Crystal & Space group & System & Theory & Remark & Result \\
\hline
Sc8MnAl2 & Immm & - & DFT (r2SCAN) & - & absolute value of eQV_zz/h at the aluminum nucleus 3.04 MHz; highest nuclear quadrupole resonance frequency of aluminum 0.820 MHz \\
GeZr2S3Se3 & P3m1 & -1.5% equibiaxial strain in (10-10) & rVV10 & - & frequency of the lowest Γ-point optical mode (negative values denote imaginary frequencies) 24.03 cm^-1 \\
MgAg3ZnAl & Cmcm & - & DFT (r2SCAN) & - & interband ε2 at 3 eV 10; interband ε2 at 5 eV 2.9 \\
Mg6HfS8 & Fm-3m & temp. 600 K & DFT (r2SCAN) & - & phonon thermal conductivity 1.9 W/mK; lattice thermal conductivity κ_pure of isotopically pure material 1.9 W/mK; lattice thermal conductivity κL for 100 nm grains 1.7 W/mK; phonon thermal diffusivity 0.89 mm²/s; CV/V 2.14 MJ/(m³ K); heat-capacity-weighted anharmonic linewidth-to-frequency ratio in percent 5.4 \\
film of Fddd RuGa2(111) on R-3m Ba3V2O8(01-12) & - & - & r2SCAN+rVV10 & - & ideal work of separation 0.91 J m-2; shortest distance across the interface 1.88 Å; interface dipole barrier 1.96 eV \\
Fr2RbBiBr6 & P21/c & - & r2SCAN+rVV10 & - & enthalpy of formation -1.56 eV/atom \\
SrSb & P-62m & at 300 K & r2SCAN+rVV10 & - & lattice contribution to the thermal conductivity along a within one grain of size 100 nm 1.8 W/mK; single-grain lattice thermal conductivity κl (b axis, 100 nm grain) 1.8 W/mK; intragranular κ_lat along the c axis (grain size 100 nm) 2.2 W/mK \\
Hg2Be4S3Se3 & P3m1 & - & DFT (PBEsol) & - & calculated minimum direct energy gap 1.001 eV \\
AsSF & P2_1/m & O incorporated on the F sublattice & hybrid DFT (HSE06) & further charges may be stable & trap level Et − Ev (0/-) 0.91 eV; trap depth Ec − Et (0/-) 2.53 eV \\
NaZn2GaTe4 & I-42m & - & DFT (r2SCAN) & - & volumetric mass density 4.85 g/cc; E_hull (compound itself excluded from the hull) 48 meV atom⁻¹; cohesive energy of the solid 2.59 eV/atom \\
ScAu3Al2 & P63/mmc & - & DFT (r2SCAN) & - & L* (CIELAB colour) 81; a* -1; b* value 3; CIELAB chroma C* 3 \\
AgPdRhO4 & Imma & (001) surface, ending in half a plane of Ag over 2 O & DFT (r2SCAN) & - & mean specific surface energy 1.27 J m-2; mean surface stress (fxx + fyy)/2 (tension positive) -0.1 N/m \\
C7H14INaO6 & C222_1 & - & r2SCAN+rVV10 & - & occupation n_5p per I atom 5.6; iodine 5p band centre (filled states only, valence band top at zero) -0.37 eV \\
strontium hypophosphite(110) surface & C2/c & H termination above a half layer of O and P & r2SCAN+rVV10 & - & H surface-atom displacement along the outward normal, referenced to the slab center 0.28 Å \\
Cd(0001) on NbB(010) (CrB structure) & - & - & r2SCAN+rVV10 & - & ideal work of separation 2.86 J m-2; adhesion energy Wad (capped at twice the metal's surface energy) 0.92 J m-2; contact angle 0 deg; interface spacing 2.54 Å \\
Ba6NpO8 & Fm-3m & - & hybrid DFT (HSE06) & - & calculated Eg^dir 2.54 eV \\
FeCoPdPt & I-4m2 & - & r2SCAN with spin–orbit coupling & - & Co orbital moment for magnetization along the c axis 0.082 μB \\
Y2NiRu & P4/mmm & - & DFT (r2SCAN) & - & 11 component of the elastic stiffness tensor in Voigt notation 198 GPa; 12 component of the elastic stiffness tensor in Voigt notation 47.7 GPa; 13 component of the elastic stiffness tensor in Voigt notation 64.8 GPa; 33 component of the elastic stiffness tensor in Voigt notation 176 GPa; 44 component of the elastic stiffness tensor in Voigt notation 39.0 GPa; 66 component of the elastic stiffness tensor in Voigt notation 40.0 GPa \\
Ni5Zn2Ge & I4/mmm & - & DFT (r2SCAN) & - & zinc electric field gradient (Vzz) -1.49 ×10²¹ V/m²; asymmetry parameter of the electric field gradient at Zn 0.00; absolute value of eQV_zz/h at the zinc nucleus 4.40 MHz; highest nuclear quadrupole resonance frequency of zinc 1.32 MHz; germanium electric field gradient (Vzz) -0.31 ×10²¹ V/m²; asymmetry parameter of the electric field gradient at Ge 0.00 \\
YMgCuGa & F-43m & - & DFT (r2SCAN) & - & calculated band gap 0.00 eV \\
LiRh3 & Imm2 & - & DFT (r2SCAN) & - & resistivity ρa at T = 300 K 7.5 μΩ cm; ρb(300 K) 19 μΩ cm; c-axis resistivity at 300 K 12 μΩ cm \\
Pd8B2Sb & C2/m & - & DFT (r2SCAN) & - & density of electronic states at εF 0.36 per eV per atom \\
Y7Te2 & Pnma & - & r2SCAN+rVV10 & - & ⟨V_Bader⟩(Y) 28.5 Å^3; ⟨V_Bader⟩(Te) 38.9 Å^3 \\
MnCu4Sn & F-43m & - & DFT (r2SCAN) & - & bulk modulus B 126 GPa \\